Computed values

crystal  space group  system  theory  result
Mg$_5$Au$_3$  I4/mcm  -  r²SCAN  plasma frequency 5.16 eV; rms Fermi velocity 7.98 ×10⁵ m/s; resistivity times mean free path 15.8 ×10⁻¹⁶ Ω m²; lowest plasma frequency 4.99 eV; highest plasma frequency 5.49 eV; resistivity times mean free path along best axis 14.6 ×10⁻¹⁶ Ω m²
RbPSeS$_2$  Immm  -  r²SCAN+rVV10 shifted to the HSE06 gap  refractive index at long wavelengths 2.19; electronic permittivity 4.78; refractive index at 589 nm 2.35; birefringence at long wavelengths 0.179; birefringence at 589 nm 0.208; onset of direct absorption at 1 per μm 2.51 eV
NiCu3Zn2  P4/mmm  -  r²SCAN  shear modulus 56 GPa; Young's modulus 149 GPa
In$_2$Ga$_2$AlSb$_5$  R3m  -  PET-OMAD-S (machine-learned potential)  lowest optical phonon at the zone centre (negative if imaginary) 26.97 cm⁻¹; mean lattice thermal conductivity at 300 K 9.266 W/(m K); lattice thermal conductivity across the c axis at 300 K 10.25 W/(m K); lattice thermal conductivity along the c axis at 300 K 7.289 W/(m K); mean lattice thermal conductivity at 300 K with a single isotope of each element 9.348 W/(m K)
ScCo$_2$Ga$_3$  Cmcm  -  r²SCAN  largest spin moment within a sphere 0.67 μB
LaMgZr$_2$  P4mm  -  r²SCAN  electrons outside the atoms per formula unit 0.15
SrCu$_{23}$O$_{24}$  P$\bar{1}$  -  r²SCAN+U  volume 10.8 Å³ per atom
VMoTeSe$_3$  P3m1  -  r²SCAN+rVV10  sizes of spin moments (with spin-orbit coupling, V) 1.11 μB; net spin moment (with spin-orbit coupling) 1.01 μB per formula unit
C4H11NO2S  Pmn21  -  r²SCAN+SOC  valence spin splitting 0.00 meV; conduction spin splitting 0.00 meV
BiMn$_2$O$_2$(PO$_4$)  Pnma  -  r²SCAN+U  net magnetic moment 0.00 μB per atom
PbCd$_3$S$_4$  Cm  +2% biaxial strain in the (100) plane  r²SCAN  energy relative to the unstrained cell 4.661 meV/atom; mean in-plane stress, positive in tension 1.381 GPa
Sc$_2$NiSb  Amm2  -  MACE-MPA-0 (machine-learned potential)  formation energy -0.67 eV per atom